## HfNb2 [I4/mmm]
DFT-r2SCAN results
volume-specific absorption cross-section σ_abs/V of a small sphere in H₂O (400–700 nm): 15 μm²/μm³
volume-specific absorption cross-section σ_abs/V of a small sphere in H₂O (700–1350 nm): 4.3 μm²/μm³

## film of Ta2B on GaN(000-1)
DFT-r2SCAN results
interfacial energy: 1.41 J/m²

## Sr8In [I4/mmm]
DFT-r2SCAN results
average Sr Bader charge: 0.33 e
average In Bader charge: -2.67 e

## ZrNiCuAl [P-3m1]
PET-OMat-S (machine-learned potential) results
Hill shear modulus: 61.90 GPa
VRH Young's modulus: 160.7 GPa
single-crystal elastic constant C11: 220.8 GPa
single-crystal elastic constant C12: 93.69 GPa
single-crystal elastic constant C13: 85.69 GPa
single-crystal elastic constant C33: 222.1 GPa

## film of PtGe2 on Si(110)
r²SCAN with HSE06 band edges results
Schottky barrier height for electrons: 0.761 eV
Schottky barrier height for holes: 0.358 eV

## 1L-Mo0.5W0.5Te2/1L-MoSTe
HSE06 with r²SCAN's spin-orbit shift results
computed Eg(bottom layer): 1.490 eV
computed Eg(top layer): 1.286 eV

## BaNiO3 [P63mc], under biaxial strain of -1% in the (10-10) plane
HSE06+BSE results
lowest bright exciton energy: 2.672 eV

## Ba2Ca2As2O [I4/mmm]
r²SCAN+rVV10 shifted to the HSE06 gap results
refractive index perpendicular to the c axis at 589 nm: 2.94
refractive index nc at 589 nm: 2.93